Computed values

Compound, Space group, System, Theory, Remark, Result
La8Si3Sb3, C2, -, r2SCAN+rVV10, -, worst-axis ρ0λ 52.6 ×10⁻¹⁶ Ω m²
BaCaMgF₆, "P3̄1c, #163", -, r²SCAN, -, convex hull distance ΔE_hull 76 meV atom⁻¹; E_coh 5.25 eV atom⁻¹; density 3.50 g/cc
Fm-3m MgS(100) on Cmc21 Ca3Ti2O7(100), -, -, r2SCAN+rVV10, -, ideal work of separation 1.69 J m⁻²; shortest distance across the interface 2.12 Å; interface dipole Δ 2.44 eV
film of cubic LiH(100) on tetragonal HfO₂(001), -, -, r2SCAN+rVV10, -, ideal work of separation 0.72 J m⁻²; shortest distance across the interface 1.84 Å; interface dipole Δ -1.47 eV
Sc₃Mg₃Pt₂Au, "P6̄2m, #189", -, r²SCAN, -, worst-axis ρ0λ 27.2 ×10⁻¹⁶ Ω m²
Nb2Ni3Ga, P63/mmc, -, r²SCAN, -, optical absorption per unit volume of a small spherical particle in water between 400 and 700 nm 12 μm²/μm³; optical absorption per unit volume of a small spherical particle in water between 700 and 1350 nm 3.9 μm²/μm³
Rb₂HgSnTe₄, "I4̄2m, #121", -, r2SCAN+rVV10, -, density 5.80 g/cc; signed distance to the hull of all other phases (positive above) -28 meV atom⁻¹; E_coh 2.69 eV atom⁻¹
film of Ti₃Pt on a-HfSiO₄, -, -, r²SCAN, a learned potential made the glass, work function of the separated electrode 3.48 eV; work of separation with slabs frozen at the interface geometry 2.80 J m⁻²
RbNaGeF₆, "P312, #149", -, r²SCAN, -, convex hull distance ΔE_hull 22 meV atom⁻¹; E_coh 4.17 eV atom⁻¹; density 3.15 g/cc
AuGeAs, "C2, #5", "P_As center, at the defect's most favorable μ limit", r2SCAN with HSE06 band edges, -, charge-state 0 formation energy (EF at the VB maximum) 0.20 eV
Ni₃IrO₈(101̄), "P2/m, #10", -, r²SCAN, -, E_vac − EF 7.15 eV
Sc2Co3Al, R-3m, (0001) surface, r2SCAN+rVV10, -, E_vac − EF 3.41 eV
PtCd₅, "Cmmm, #65", -, HSE06, -, atomic volume 19.6 A^3/atom
Fe3Al, Fm-3m, -1% biaxial strain in the (001) plane, r²SCAN, -, lowest q = 0 optical phonon frequency ν_opt (minus sign if imaginary) 177.3 cm^-1
Ag₂CdSiO₄(001), "I4̄, #82", -, band alignment in G0W0 (on r2SCAN's bands), the crystal distorts in a learned potential, "surface G0W0 electron affinity 4.78 eV; CBM energy above the H⁺/H₂ redox level at pH 7 (G₀W₀) -0.75 eV; E(O2/H2O) − E_VBM (G0W0, pH 7) 1.07 eV; limiting overpotential available for splitting neutral water at the most stable facet from one-shot GW -0.75 eV"
Na₄AuTl, "Fmmm, #69", -, r²SCAN, -, per-atom electron population of the occupied Au(5d) states 9.8; centroid of the occupied Au 5d PDOS (EF = 0) -4.40 eV; per-atom electron population of the occupied Tl(6s) states 1.6; centroid of the occupied Tl 6s PDOS (EF = 0) -6.30 eV; per-atom electron population of the occupied Tl(6p) states 2.7; centroid of the occupied Tl 6p PDOS (EF = 0) -1.13 eV
C₂H₉N₄O₄As, "Cc, #9", pressure: 1.5 GPa, r2SCAN+D3(BJ), doubtful: two programs disagree under rVV10, lattice parameter b 6.502 Å; unit-cell parameter c 15.88 Å; relative volume variation -6.846 %
C₄H₁₄N₂O₁₀S₂V, "P1̄, #2", -, HSE06, -, largest unsigned sphere-projected magnetic moment among vanadium sites 0.71 μ_B; largest unsigned sphere-projected magnetic moment among oxygen sites 0.12 μ_B
ZrNiRhSi₂, "I4̄m2, #119", -, r²SCAN, -, per-atom electron population of the occupied Zr(4d) states 3.1; centroid of the occupied Zr 4d PDOS (EF = 0) -2.64 eV; per-atom electron population of the occupied Ni(3d) states 8.9; centroid of the occupied Ni 3d PDOS (EF = 0) -2.55 eV; per-atom electron population of the occupied Rh(4d) states 8.4; centroid of the occupied Rh 4d PDOS (EF = 0) -3.69 eV
P63mc CdS(10-10) on P-3m1 Nd2O2Se(0001), -, -, r2SCAN+rVV10, -, ideal work of separation 0.93 J m⁻²; shortest distance across the interface 2.26 Å; interface dipole Δ 1.48 eV
Ba₃BiSn₂O₉, "P3̄m1, #164", -, r²SCAN, -, CIELAB lightness 45; a* value -1; b* coordinate in CIELAB colour space -3; C*ab 3
Hf₆FeRh₅, "Cmmm, #65", -, r²SCAN, -, magnetization M 0.00 μ_B/atom
Rb₂KCuF₆, "I4/m, #87", -, r²SCAN, -, convex hull distance ΔE_hull 0.0 meV atom⁻¹; E_coh 3.73 eV atom⁻¹; density 3.84 g/cc
Cu2HgSnS4, I-42m, -1% uniaxial strain along [110], r²SCAN, -, "strain-induced change in total energy 0.492 meV atom⁻¹; σ (uniaxial, tension positive) -0.735 GPa"
Rb₂Ag₂SeTe, "P6̄m2, #187", -, PET-MAD-S 1.6 (machine-learned potential), -, lowest q = 0 optical phonon frequency ν_opt (minus sign if imaginary) 39.55 cm^-1
rock-salt SrTe, -, -, r2SCAN+rVV10 and r2SCAN, -, frequency of the strongest IR mode 122 cm^-1; intensity of the strongest IR band 313 km/mol; ΣI_IR 313 km/mol; highest LO frequency of the IR-active modes 167 cm^-1
CrRhPt₂, "P4/mmm, #123", -, r²SCAN, -, elastic modulus c11 364 GPa; elastic modulus c12 172 GPa; elastic modulus c13 174 GPa; elastic modulus c33 361 GPa; elastic modulus c44 147 GPa; elastic modulus c66 149 GPa
Nb2Fe3Co, R-3m, -, PBEsol, -, magnetization M 0.50 μ_B/atom
Zr₂Pd₉Au, "P4/mmm, #123", -, r²SCAN, -, bandgap calculated with spin–orbit coupling (SOC) 0.00 eV
Ag₄CdSi₂S₇, "Cc, #9", "Li_Cd center, at the defect's most favorable μ limit", r2SCAN with HSE06 band edges, -, charge-state +1 formation energy (EF at the VB maximum) 0.99 eV; charge-state 0 formation energy (EF at the VB maximum) 0.58 eV; charge-state -1 formation energy (EF at the VB maximum) 0.76 eV
BaCdScF7, Cmcm, -, r2SCAN shifted to the HSE06 gap, -, long-wavelength index of refraction 1.57; high-frequency dielectric constant 2.46; index of refraction n for 589 nm light 1.58; optical birefringence (λ → ∞) 0.016; 589 nm birefringence 0.017; V-number 81
LaAsO₃, "P2₁/m, #11", evaluated at temperature T = 300 K, r²SCAN, -, cubic anharmonic force as a percentage of the harmonic force at classical thermal displacements 16; percentage contribution of four-phonon processes to the scattering of heat-carrying phonons 16; percentage of lattice thermal conductivity from wave-like tunnelling 15